| crystal | space group | functional | remark | maximum Gamma-point phonon wavenumber with the LO-TO correction [cm^-1] | measured |
|---|---|---|---|---|---|
| YbTe | Fm-3m | SCAN | the same as without the splitting, since it is a metal in SCAN | 118 | zone-centre LO phonon 145 cm⁻¹ (IR) |